Computed values

## Cd3Hg4SSe6 (space group Cm)
r2SCAN results
mean distance from the Hg site to its 4 nearest neighbours: 2.667 Å